formula, space group, theory, remark, result
Sc3Ti2Pt3, P6_3/mcm, DFT (r2SCAN), -, total spin moment 2.27 μB/formula unit
antiperovskite Co3CuN, -, DFT (r2SCAN), -, net moment 4.96 μB/formula unit
CsSn2Br5, I4/mcm, HSEsol, -, net magnetic moment per formula unit 0.00 μB
HfTi5Cr2N8, I4/mmm, vdW-DF2, not the ground state, net moment 4.61 μB per formula unit